{"compound": "OPSbSr4", "space_group": "I4mm, tetragonal", "system": "Mössbauer hyperfine parameters of 121Sb", "method": "r2SCAN+rVV10", "chemical isomer shift of antimony with respect to InSb [mm/s]": 1.67, "Sb quadrupole interaction eQV_zz [mm/s]": 1.54, "Vzz(Sb) [×10²¹ V/m²]": -3.51, "EFG asymmetry parameter η at the Sb site": 0.00}
{"compound": "GaHgSbTe", "space_group": "R3m, rhombohedral", "system": "Mössbauer hyperfine parameters of 121Sb", "method": "r2SCAN+rVV10", "chemical isomer shift of antimony with respect to InSb [mm/s]": 0.42, "Sb quadrupole interaction eQV_zz [mm/s]": 0.25, "Vzz(Sb) [×10²¹ V/m²]": -0.58, "EFG asymmetry parameter η at the Sb site": 0.00}
{"compound": "GePt2SbSr", "space_group": "P2_1/m, monoclinic", "system": "Mössbauer hyperfine parameters of 121Sb", "method": "DFT (r2SCAN)", "chemical isomer shift of antimony with respect to InSb [mm/s]": 1.31, "Sb quadrupole interaction eQV_zz [mm/s]": -2.62, "Vzz(Sb) [×10²¹ V/m²]": 5.99, "EFG asymmetry parameter η at the Sb site": 0.30}
{"compound": "GaPdSb", "space_group": "F-43m, cubic", "system": "Mössbauer hyperfine parameters of 121Sb", "method": "DFT (r2SCAN)", "chemical isomer shift of antimony with respect to InSb [mm/s]": -0.84, "Sb quadrupole interaction eQV_zz [mm/s]": 0.00}
{"compound": "AsC2Nb4Sb", "space_group": "P-6m2, hexagonal", "system": "Mössbauer hyperfine parameters of 121Sb", "method": "DFT (r2SCAN)", "chemical isomer shift of antimony with respect to InSb [mm/s]": 0.66, "Sb quadrupole interaction eQV_zz [mm/s]": 7.28, "Vzz(Sb) [×10²¹ V/m²]": -16.6, "EFG asymmetry parameter η at the Sb site": 0.00}
{"compound": "K2Na2HgSb2", "space_group": "R-3m", "system": "121Sb Mössbauer spectrum", "method": "r2SCAN+rVV10", "chemical isomer shift of antimony with respect to InSb [mm/s]": 0.73, "Sb quadrupole interaction eQV_zz [mm/s]": -9.98, "Vzz(Sb) [×10²¹ V/m²]": 22.8, "EFG asymmetry parameter η at the Sb site": 0.00}
{"compound": "La5SbTe4", "space_group": "I4/mmm, tetragonal", "system": "Mössbauer hyperfine parameters of 121Sb", "method": "r2SCAN+rVV10", "chemical isomer shift of antimony with respect to InSb [mm/s]": 1.16, "Sb quadrupole interaction eQV_zz [mm/s]": 0.29, "Vzz(Sb) [×10²¹ V/m²]": -0.66, "EFG asymmetry parameter η at the Sb site": 0.00}
{"compound": "Ca2O6RhSb", "space_group": "P2_1/c, monoclinic", "system": "Mössbauer hyperfine parameters of 121Sb", "method": "DFT (r2SCAN)", "chemical isomer shift of antimony with respect to InSb [mm/s]": 7.60, "Sb quadrupole interaction eQV_zz [mm/s]": 0.95, "Vzz(Sb) [×10²¹ V/m²]": -2.16, "EFG asymmetry parameter η at the Sb site": 0.13}
{"compound": "Ag2SbSn", "space_group": "C2/m, monoclinic", "system": "Mössbauer hyperfine parameters of 121Sb", "method": "DFT (r2SCAN)", "chemical isomer shift of antimony with respect to InSb [mm/s]": -2.12, "Sb quadrupole interaction eQV_zz [mm/s]": 7.61, "Vzz(Sb) [×10²¹ V/m²]": -17.4, "EFG asymmetry parameter η at the Sb site": 0.51}
{"compound": "Au8In2Sb", "space_group": "C2/m", "system": "121Sb Mössbauer spectrum", "method": "DFT (r2SCAN)", "chemical isomer shift of antimony with respect to InSb [mm/s]": -1.76, "Sb quadrupole interaction eQV_zz [mm/s]": 6.36, "Vzz(Sb) [×10²¹ V/m²]": -14.5, "EFG asymmetry parameter η at the Sb site": 0.52}
{"compound": "Hf2Sb", "space_group": "I4/mmm, tetragonal", "system": "Mössbauer hyperfine parameters of 121Sb", "method": "DFT (r2SCAN)", "chemical isomer shift of antimony with respect to InSb [mm/s]": 2.04, "Sb quadrupole interaction eQV_zz [mm/s]": -4.84, "Vzz(Sb) [×10²¹ V/m²]": 11.0, "EFG asymmetry parameter η at the Sb site": 0.00}
{"compound": "Cu3Sb", "space_group": "Fm-3m", "system": "121Sb Mössbauer spectrum", "method": "DFT (r2SCAN)", "chemical isomer shift of antimony with respect to InSb [mm/s]": 0.65, "Sb quadrupole interaction eQV_zz [mm/s]": 0.00}
{"compound": "colusite Cu13S16Sb3Ti", "system": "Mössbauer hyperfine parameters of 121Sb", "method": "DFT (r2SCAN)", "chemical isomer shift of antimony with respect to InSb [mm/s]": -0.91, "Sb quadrupole interaction eQV_zz [mm/s]": -0.01, "Vzz(Sb) [×10²¹ V/m²]": 0.019, "EFG asymmetry parameter η at the Sb site": 0.00}
{"compound": "chalcopyrite GeSb2Zn", "system": "Mössbauer hyperfine parameters of 121Sb", "method": "r2SCAN+rVV10", "chemical isomer shift of antimony with respect to InSb [mm/s]": 0.16, "Sb quadrupole interaction eQV_zz [mm/s]": 12.44, "Vzz(Sb) [×10²¹ V/m²]": -28.4, "EFG asymmetry parameter η at the Sb site": 0.68}
{"compound": "Ni2Sn2Sb", "space_group": "P21/m", "system": "121Sb Mössbauer spectrum", "method": "DFT (r2SCAN)", "chemical isomer shift of antimony with respect to InSb [mm/s]": -0.70, "Sb quadrupole interaction eQV_zz [mm/s]": 3.44, "Vzz(Sb) [×10²¹ V/m²]": -7.84, "EFG asymmetry parameter η at the Sb site": 0.39}